{"compound": "CrIr2Zn2", "space_group": "I4/mmm, no. 139", "method": "r²SCAN", "DOS at the Fermi level (SOC included) [per eV per atom]": 0.31, "cohesive energy including spin-orbit coupling [eV atom⁻¹]": 4.07}
{"compound": "BiIn2WO8", "space_group": "Cmmm, no. 65", "method": "r²SCAN", "DOS at the Fermi level (SOC included) [per eV per atom]": 0.12}